Calculated properties

| compound | space group | functional | result |
|---|---|---|---|
| Ti5V | Amm2, no. 38 | PBEsol | volume of the conventional unit cell (Z = 2) 192.0 Å³; volume per atom 16.00 Å³ |
| CsLaNb2O7 | P4/mmm | PET-MAD-S 1.6 (machine-learned potential) | volume of the conventional unit cell (11 atoms) 172.2 Å³ |
| Co2NiSi6 | I4/mmm, no. 139 | PBEsol | volume of the conventional unit cell (Z = 2) 226.7 Å³ |
| Ga4HfSe6 | R-3m, no. 166 | r2SCAN+D4 | volume of the conventional unit cell (hexagonal axes, 33 atoms) 829.9 Å³; volume per atom 25.15 Å³ |
| Zr5Al | P-62m, no. 189 | r2SCAN | volume of the conventional unit cell 132.7 Å³; number of formula units Z 1 |
| BaPtIn5 | P4/mmm, no. 123 | r2SCAN | volume of the conventional unit cell (Z = 1) 184.3 Å³; volume per atom 26.33 Å³ |
| CaInAlTe4 | P4/nbm, no. 125 | r2SCAN+rVV10 | volume of the conventional unit cell 461.7 Å³; number of formula units Z 2 |
| Be9Zn3As4Te6 | C222, no. 21 | HSE06 | volume of the conventional unit cell 876.5 Å³; number of atoms in the cell 44 |
| BeZnSeTe | Pmm2, no. 25 | PET-OMat-S+D3(BJ) (machine-learned potential) | volume of the conventional unit cell (4 atoms) 88.57 Å³; volume per atom 22.14 Å³ |
| Hf5Sn2B8 | P-6m2 | r2SCAN | volume of the conventional unit cell (15 atoms) 187.1 Å³ |
| Zr3ZnO | Cmcm, no. 63 | PBEsol | volume of the conventional unit cell 329.4 Å³; number of atoms in the cell 20 |
| ZnAl | P4/nmm, no. 129 | r2SCAN | volume of the conventional unit cell 121.2 Å³; number of atoms in the cell 8; volume per atom 15.15 Å³ |
| Ag2HgSnS2Se2 | Fmm2, no. 42 | optB88-vdW | volume of the conventional unit cell (Z = 4) 880.2 Å³; volume per atom 27.51 Å³ |
| YPS4 | P-1, no. 2 | r2SCAN+rVV10 | volume of the conventional unit cell 283.4 Å³; number of atoms in the cell 12; volume per atom 23.62 Å³ |
| PdAu4 | I4/m, no. 87 | r2SCAN | volume of the conventional unit cell (Z = 2) 169.5 Å³ |
| BaZn3Sb3 | C2/m, no. 12 | r2SCAN | volume of the conventional unit cell 812.3 Å³; number of atoms in the cell 28 |